Formula & Space group & Case & Functional & Remark & Result \\
\hline
MnCo₅Al₄ & No. 166 & - & r2SCAN & the magnetic order is undecided & net magnetization 0.00 μB/atom \\
GeSi7 & P-43m & - & Tersoff (force field) & - & volume per atom 20.3 Å^3/atom \\
cerussite (PbCO3) & Pnma & - & r2SCAN & - & NN C–O separation 1.29 Å; NN Pb–O separation 2.59 Å \\
Sr2MgIrO6 & Fm-3m & - & r2SCAN & - & NN Ir–O separation 1.92 Å; NN Mg–O separation 2.02 Å; NN Sr–O separation 2.79 Å \\
B2 MgAu & Pm-3m & - & r2SCAN & - & net magnetization 0.00 μB/atom \\
ordered BeSe₀.₅S₀.₅ & No. 122 & - & r2SCAN & - & 4p-projected electron count per Se site in the occupied bands 4.3; occupied Se 4p band center relative to the valence band maximum -2.46 eV; 3p-projected electron count per S site in the occupied bands 4.5; occupied S 3p band center relative to the valence band maximum -3.17 eV \\
AgSc(SeO₃)₂ & No. 62 & - & r2SCAN & has imaginary modes; without LO-TO splitting & highest-frequency Γ mode without LO–TO splitting 868 1/cm \\
GdSbSO₂ & No. 8 & - & PBEsol & - & volume per atom 19.5 Å^3/atom \\
BaPb3 & R-3m & - & r2SCAN & - & Re εr at 633 nm wavelength -8.5; imaginary part of the relative permittivity at 633 nm 19 \\
Ti2Pd2Zn & P4/mbm & - & r2SCAN & - & average atomic basin volume of titanium from Bader analysis 10.4 Å³; average atomic basin volume of palladium from Bader analysis 20.8 Å³; average atomic basin volume of zinc from Bader analysis 17.2 Å³ \\
BaAg2HfSe4 & I222 & - & PET-OMat-S (machine-learned potential) & - & volume per atom 29.2 Å^3/atom \\
CaAgPdF₆ & No. 15 & - & r2SCAN & - & elastic stiffness constant C11 84.3 GPa; elastic stiffness constant C12 52.0 GPa; elastic stiffness constant C13 36.1 GPa; elastic stiffness constant C22 93.5 GPa; elastic stiffness constant C23 37.8 GPa; elastic stiffness constant C33 33.7 GPa \\
Ba3Sr3As4P2 & P-62m & - & r2SCAN+rVV10 and r2SCAN & - & strongest infrared line wavenumber 195 1/cm; intensity of the strongest IR band 840 km/mol; total intensity of the IR-active modes 2479 km/mol; highest polar longitudinal optical phonon frequency 224 1/cm \\
ordered Pd₂Ge₀.₅Si₀.₅ & No. 123 & - & HSE06 & - & frequency of the lowest Γ-point optical mode (negative values denote imaginary frequencies) 93.97 1/cm \\
NH₄YbP₂O₇ & No. 14 & - & r2SCAN & - & magnetic moment on the ytterbium atom 0.95 Bohr magnetons \\
ordered PbS₀.₄Se₀.₄Te₀.₂ & No. 160 & - & PET-OMat-S (machine-learned potential) & - & frequency of the lowest Γ-point optical mode (negative values denote imaginary frequencies) 13.45 1/cm \\
Ta₃Mo₅(100) & No. 107 & film thickness 4.5 Å & PBEsol & - & DOS within ~0.2 eV of EF 1.231 states/eV per atom \\
rhombohedral NiS (10-11) with an orthorhombic V₂B₃ (010) overlayer, coincidence cell 3 & - & - & r2SCAN+rVV10 & - & shortest nearest-neighbour distance across the interface 2.00 Å \\
KGeSb & R3m & - & PET-OMat-S (machine-learned potential) & without LO-TO splitting & highest-frequency Γ mode without LO–TO splitting 209 1/cm \\
C22H24N4O10 & P-1 & - & r2SCAN+rVV10 & - & m* of holes at 2° from the a-axis 6.3 m0 \\
ZrMo2O8 & C2/m & - & r2SCAN+rVV10 and r2SCAN & - & Froehlich coupling parameter of the electron polaron 2.83; Eb (electron polaron) 200 meV; polaron-renormalized electron effective mass 2.0 m0; hole Fröhlich coupling constant 4.17; stabilisation energy of the hole polaron 309 meV; hole polaron effective mass 7.3 m0 \\
CsPF₆ & No. 166 & - & r2SCAN & - & average atomic basin volume of cesium from Bader analysis 36.2 Å³; average atomic basin volume of phosphorus from Bader analysis 2.1 Å³; average atomic basin volume of fluorine from Bader analysis 15.4 Å³ \\
C-type GaP₃O₉ & - & - & r2SCAN & - & volume per atom 11.8 Å^3/atom \\
Sr₂ScTaO₆ & No. 12 & - & r2SCAN & - & Froehlich coupling parameter of the electron polaron 2.52; Eb (electron polaron) 195 meV; polaron-renormalized electron effective mass 1.3 m0; average longitudinal optical (LO) phonon energy 74 meV \\